Simulation summary

Compound & Space group & Method & Bulk modulus K [GPa] \\
\hline
monoclinic In₂Si₂O₇ & #12 & DFT-r2SCAN & 171 \\